Simulation summary

At the PBE level, GeSi3 (space group P-3m1, #164) shows a unit cell volume of 169.0 Å³ and a number of formula units Z of 2.
According to r2SCAN, La2ScPt3Ge4 (space group P-4m2, #115) has a unit cell volume (10 atoms) of 202.9 Å³ and a volume per atom of 20.29 Å³.
At the CHGNet 0.3.0+D3(BJ) (machine-learned potential) level, Hf2ZrS6 (space group P-3m1) shows a unit cell volume (9 atoms) of 199.8 Å³.
According to HSE06, Ti2FeH2 (space group I4/mmm, #139) has a unit cell volume of 92.43 Å³, a number of atoms in the cell of 10 and a volume per atom of 9.243 Å³.